Calculated properties

According to r2SCAN, Y2O2(CO3) [C2/c] has an electrons per atom (filled shells, Y 4d) of 1.2, a band centre from the valence band top (filled shells, Y 4d) of -2.23 eV, an electrons per atom (filled shells, C 2p) of 1.4, a band centre from the valence band top (filled shells, C 2p) of -6.36 eV, an electrons per atom (filled shells, O 2p) of 4.8 and a band centre from the valence band top (filled shells, O 2p) of -2.35 eV. At the r2SCAN level, Cs₂MgHF₃ [Immm, no. 71] shows an electrons per atom (filled shells, Cs 5p) of 5.9, a band centre from the valence band top (filled shells, Cs 5p) of -7.11 eV, an electrons per atom (filled shells, H 1s) of 1.7, a band centre from the valence band top (filled shells, H 1s) of -0.35 eV, an electrons per atom (filled shells, F 2p) of 5.8 and a band centre from the valence band top (filled shells, F 2p) of -3.25 eV. At the r2SCAN level, GdBi4O8 [Cm] shows an electrons per atom (filled shells, Bi 6p) of 1.3, a band centre from the Fermi level (filled shells, Bi 6p) of -4.45 eV, an electrons per atom (filled shells, O 2p) of 5.0 and a band centre from the Fermi level (filled shells, O 2p) of -3.17 eV. According to r2SCAN, Ag₆InBi [Pmm2, no. 25] has an electrons per atom (filled shells, Ag 4d) of 9.8, a band centre from the Fermi level (filled shells, Ag 4d) of -4.98 eV, an electrons per atom (filled shells, In 5s) of 1.4, a band centre from the Fermi level (filled shells, In 5s) of -5.86 eV, an electrons per atom (filled shells, In 5p) of 2.7 and a band centre from the Fermi level (filled shells, In 5p) of -3.08 eV. According to r2SCAN, Hf6BAs2 [P-62m] has an electrons per atom (filled shells, Hf 5d) of 3.1, a band centre from the Fermi level (filled shells, Hf 5d) of -2.32 eV, an electrons per atom (filled shells, B 2p) of 2.6, a band centre from the Fermi level (filled shells, B 2p) of -2.89 eV, an electrons per atom (filled shells, As 4s) of 1.4 and a band centre from the Fermi level (filled shells, As 4s) of -12.34 eV. According to r2SCAN+U, Tl₂SrV₃F₁₂ [C2/m, no. 12] has an electrons per atom (filled shells, Tl 6s) of 1.9, a band centre from the Fermi level (filled shells, Tl 6s) of -5.04 eV, an electrons per atom (filled shells, Tl 6p) of 0.4, a band centre from the Fermi level (filled shells, Tl 6p) of -6.08 eV, an electrons per atom (filled shells, V 3d) of 3.1 and a band centre from the Fermi level (filled shells, V 3d) of -2.96 eV. According to r2SCAN, Sr₃UZr₂N₆ [C2/m, no. 12] has an electrons per atom (filled shells, N 2p) of 4.2 and a band centre from the Fermi level (filled shells, N 2p) of -3.62 eV. At the r2SCAN level, CaLaIn₄ [F4̄3m, no. 216] shows an electrons per atom (filled shells, In 5p) of 2.2 and a band centre from the Fermi level (filled shells, In 5p) of -2.84 eV. According to r2SCAN, SrIn₄Ga₂ [Cmmm, no. 65] has an electrons per atom (filled shells, In 5s) of 1.2, a band centre from the Fermi level (filled shells, In 5s) of -5.10 eV, an electrons per atom (filled shells, In 5p) of 1.9, a band centre from the Fermi level (filled shells, In 5p) of -3.72 eV, an electrons per atom (filled shells, Ga 4s) of 1.2 and a band centre from the Fermi level (filled shells, Ga 4s) of -6.38 eV. At the r2SCAN level, Pd4Pt7In [P-1] shows an electrons per atom (filled shells, Pd 4d) of 9.3, a band centre from the Fermi level (filled shells, Pd 4d) of -2.68 eV, an electrons per atom (filled shells, Pt 5d) of 9.0, a band centre from the Fermi level (filled shells, Pt 5d) of -3.14 eV, an electrons per atom (filled shells, In 5s) of 1.1 and a band centre from the Fermi level (filled shells, In 5s) of -7.16 eV. At the r2SCAN level, La₂Pd₄InGa₃ [P4̄m2, no. 115] shows an electrons per atom (filled shells, La 5d) of 1.9, a band centre from the Fermi level (filled shells, La 5d) of -2.40 eV, an electrons per atom (filled shells, La 4f) of 0.2, a band centre from the Fermi level (filled shells, La 4f) of -1.81 eV, an electrons per atom (filled shells, Pd 4d) of 9.3 and a band centre from the Fermi level (filled shells, Pd 4d) of -3.37 eV. According to r2SCAN, AgCO₂N₃ [Pbcm, no. 57] has an electrons per atom (filled shells, N 2p) of 2.9 and a band centre from the valence band top (filled shells, N 2p) of -4.99 eV.